Computed values

Crystal; Symmetry; System; Theory; Remark; Result
Ag4 La1 Y1; #216; -; PBEsol; -; lowest optical-branch frequency at the BZ center (negative for an imaginary mode) 65.11 cm^-1
WCuAl; Imma; -; LDA; doubtful: it includes the strain energy of another functional's geometry; ΔHf -0.11 eV/atom
PbCdS2; P3m1; on the lattice of PbCdSe2; r2SCAN; doubtful: a control may not isolate what it is meant to, or may not be quite as described; me* 0.36 m_0
Al2 Fe1 Ir3; #123; -; r2SCAN; -; "small-sphere absorption in water over the 400–700 nm range 10 μm²/μm³; small-sphere absorption in water over the 700–1350 nm range 5.6 μm²/μm³"
Br4 Ga2 Mg1; #12; -; r2SCAN+rVV10; -; ΔHf -1.00 eV/atom
SrCaY4S8; R3m; -; r2SCAN+rVV10; -; theoretical electronic band gap 2.81 eV
Cu1 Ni9 O10; #2; -; GW (G0W0 from r2SCAN); -; "magnitude of the valence-band-edge exchange splitting 0.63 eV; abs(E_CBM↑ − E_CBM↓) 1.22 eV; QP renormalization factor Z_VBM 0.65; QP weight at the CBM 0.62"
cubic Ni3Si(111)/trigonal BaMg2Sb2(0001); -; -; r2SCAN+rVV10 with HSE06 band edges; this method failed a lab check: a barrier's change between two metals on one substrate; "Schottky barrier to the conduction band -0.03 eV; Schottky barrier to the valence band 1.19 eV"
a-SiO2 with a Nb3Ni overlayer; -; -; r2SCAN; a learned potential made the glass; "effective work function of the metal on the dielectric 3.98 eV; vacuum WF of the gate electrode with the dielectric removed 4.06 eV; unrelaxed work of adhesion 1.69 J m-2"
HgGaSi5As3; P1; -; r2SCAN+rVV10; -; net spin moment 0.00 μB per atom
Se2F; P1; -; r2SCAN+rVV10; -; "energy above hull (E_hull) 129 meV atom⁻¹; cohesive energy per atom 2.73 eV/atom; density 4.81 g/cc"
F6 Ge1 K1 Na1; #62; -; r2SCAN; -; ΔHf -2.95 eV/atom
Al5 Cu1 V6; #71; -; r2SCAN; The state that began with all its spins parallel has lost its moments, and lies 120 meV per spin above this order in r2SCAN, which is far less than parallel spins do in the model. So its spins don't follow the model, and none of these values can be relied on; "Néel temperature 1830 K; T_MFA 2400 K; Curie–Weiss temperature -1850 K; spin wave (SW) bandwidth WSW 782 meV; max. magnon speed 210 km/s"
(10-10) Cs1 O12 Se2 V3 surface; #173; 2 O termination above O, from the bulk band edges; r2SCAN; -; E_vac − E_CBM 4.60 eV
4H-SiC; #186; substitutional titanium on the silicon site neighboring substitutional gallium on the silicon site; HSE06; shallow levels aren't counted; "maximum stable defect charge q 0 e; most negative thermodynamically stable charge state -1 e"
Ba1 Cl4 Zn1; #60; -; r2SCAN+rVV10; -; "bulk modulus divided by modulus of rigidity 2.57; longitudinal wave speed cL 3.59 km/s; transverse elastic wave velocity vt 1.82 km/s; mean sound velocity vm 2.04 km/s; ΘD 200 K; glass limit of κ_lat 0.44 W/(m·K)"